Formula, Symmetry, Method, Result
BaIrSb, "P2_13, #198", r2SCAN+rVV10, Bader partial charge averaged over Ba sites 1.29 e; Bader partial charge averaged over Ir sites -1.27 e; Bader partial charge averaged over Sb sites -0.02 e
Ba6Sc2Ga4O15, "P2/c, #13", r2SCAN, Bader partial charge averaged over Ba sites 1.57 e; Bader partial charge averaged over Sc sites 2.11 e; Bader partial charge averaged over Ga sites 1.85 e; Bader partial charge averaged over O sites -1.40 e
NaTl2UCl6, "C2/m, #12", r2SCAN+U, Bader partial charge averaged over Na sites 0.89 e; Bader partial charge averaged over Tl sites 0.78 e; Bader partial charge averaged over U sites 2.13 e; Bader partial charge averaged over Cl sites -0.76 e
SrRuIrSn2, "P4/nmm, #129", r2SCAN, Bader partial charge averaged over Sr sites 1.43 e; Bader partial charge averaged over Ru sites -0.74 e; Bader partial charge averaged over Ir sites -1.43 e; Bader partial charge averaged over Sn sites 0.38 e
Y3Ag4Si4, "Immm, #71", r2SCAN, Bader partial charge averaged over Y sites 1.70 e; Bader partial charge averaged over Ag sites -0.50 e; Bader partial charge averaged over Si sites -0.77 e
orthorhombic CsAgCl2, -, r2SCAN+rVV10, Bader partial charge averaged over Cs sites 0.86 e; Bader partial charge averaged over Ag sites 0.56 e; Bader partial charge averaged over Cl sites -0.71 e
K2NaPaO4, P2/m, r2SCAN, Bader partial charge averaged over K sites 0.82 e; Bader partial charge averaged over Na sites 0.87 e; Bader partial charge averaged over Pa sites 2.83 e; Bader partial charge averaged over O sites -1.33 e
Tl12PoS5, "C2/m, #12", r2SCAN+rVV10, Bader partial charge averaged over Tl sites 0.45 e; Bader partial charge averaged over Po sites -0.57 e; Bader partial charge averaged over S sites -0.97 e
CaAgAl, "Pnma, #62", r2SCAN, Bader partial charge averaged over Ca sites 1.36 e; Bader partial charge averaged over Ag sites -1.72 e; Bader partial charge averaged over Al sites 0.36 e
FePt3, I4/mmm, r2SCAN, Bader partial charge averaged over Fe sites 1.00 e; Bader partial charge averaged over Pt sites -0.33 e
Ag8Si, "I4/mmm, #139", r2SCAN, Bader partial charge averaged over Ag sites 0.00 e; Bader partial charge averaged over Si sites 0.03 e
La6Bi3SbSe2, "C2/m, #12", r2SCAN+rVV10, Bader partial charge averaged over La sites 1.56 e; Bader partial charge averaged over Bi sites -1.59 e; Bader partial charge averaged over Sb sites -1.70 e; Bader partial charge averaged over Se sites -1.45 e
Rb3KNp2Se6, "C2/m, #12", r2SCAN+rVV10, Bader partial charge averaged over Rb sites 0.79 e; Bader partial charge averaged over K sites 0.78 e; Bader partial charge averaged over Np sites 1.92 e; Bader partial charge averaged over Se sites -1.17 e
La2Mg3Ru2, "C2/m, #12", r2SCAN, Bader partial charge averaged over La sites 1.18 e; Bader partial charge averaged over Mg sites 0.98 e; Bader partial charge averaged over Ru sites -2.65 e
Mg2ZnGa3, Cm, r2SCAN, Bader partial charge averaged over Mg sites 1.55 e; Bader partial charge averaged over Zn sites -0.23 e; Bader partial charge averaged over Ga sites -0.96 e
LiNp5S8, "P1, #1", r2SCAN, Bader partial charge averaged over Li sites 0.92 e; Bader partial charge averaged over Np sites 1.85 e; Bader partial charge averaged over S sites -1.27 e
GdCoB4, Pbam, r2SCAN, Bader partial charge averaged over Gd sites 1.65 e; Bader partial charge averaged over Co sites 0.33 e; Bader partial charge averaged over B sites -0.49 e
Ta2MoZn, "P4/mmm, #123", r2SCAN, Bader partial charge averaged over Ta sites 0.65 e; Bader partial charge averaged over Mo sites -0.60 e; Bader partial charge averaged over Zn sites -0.71 e
C15H18O3S2, Cc, r2SCAN+rVV10, Bader partial charge averaged over C sites -0.01 e; Bader partial charge averaged over H sites 0.06 e; Bader partial charge averaged over O sites -1.31 e; Bader partial charge averaged over S sites 1.46 e
Tl2Ga2Te3, "C2/m, #12", r2SCAN+rVV10, Bader partial charge averaged over Tl sites 0.47 e; Bader partial charge averaged over Ga sites 0.51 e; Bader partial charge averaged over Te sites -0.65 e
Ba3Al2Si4, "C2/m, #12", r2SCAN, Bader partial charge averaged over Ba sites 1.14 e; Bader partial charge averaged over Al sites 1.21 e; Bader partial charge averaged over Si sites -1.46 e
LiCaMgSiN3, "C2/m, #12", r2SCAN, Bader partial charge averaged over Li sites 0.88 e; Bader partial charge averaged over Ca sites 1.48 e; Bader partial charge averaged over Mg sites 1.69 e; Bader partial charge averaged over Si sites 3.13 e; Bader partial charge averaged over N sites -2.39 e
Sc8C4N, "R-3m, #166", r2SCAN, Bader partial charge averaged over Sc sites 1.49 e; Bader partial charge averaged over C sites -2.25 e; Bader partial charge averaged over N sites -2.00 e
C12H14N4S2, "P-1, #2", r2SCAN+rVV10, Bader partial charge averaged over C sites 0.34 e; Bader partial charge averaged over H sites 0.06 e; Bader partial charge averaged over N sites -1.28 e; Bader partial charge averaged over S sites 0.10 e
Co2Ni5Rh5, "C2/m, #12", r2SCAN, Bader partial charge averaged over Co sites 0.33 e; Bader partial charge averaged over Ni sites 0.13 e; Bader partial charge averaged over Rh sites -0.26 e
La3Co4Si4, Immm, r2SCAN, Bader partial charge averaged over La sites 1.47 e; Bader partial charge averaged over Co sites -0.56 e; Bader partial charge averaged over Si sites -0.54 e
Nb2F5, "Im-3m, #229", r2SCAN, Bader partial charge averaged over Nb sites 1.78 e; Bader partial charge averaged over F sites -0.71 e
CoGaCrO4, P4122, r2SCAN+U, Bader partial charge averaged over Co sites 1.37 e; Bader partial charge averaged over Ga sites 1.98 e; Bader partial charge averaged over Cr sites 1.86 e; Bader partial charge averaged over O sites -1.30 e
Ti6Ni16Ge7, Fm-3m, r2SCAN, Bader partial charge averaged over Ti sites 1.39 e; Bader partial charge averaged over Ni sites -0.47 e; Bader partial charge averaged over Ge sites -0.13 e
LaNbO4, I41/a, r2SCAN, Bader partial charge averaged over La sites 2.26 e; Bader partial charge averaged over Nb sites 2.75 e; Bader partial charge averaged over O sites -1.25 e
Cu5ZnGe, "Cmmm, #65", r2SCAN, Bader partial charge averaged over Cu sites -0.04 e; Bader partial charge averaged over Zn sites 0.25 e; Bader partial charge averaged over Ge sites -0.07 e
ordered Sr0.75Ca0.25Zn2, "R3m, #160", r2SCAN, Bader partial charge averaged over Sr sites 1.22 e; Bader partial charge averaged over Ca sites 1.30 e; Bader partial charge averaged over Zn sites -0.62 e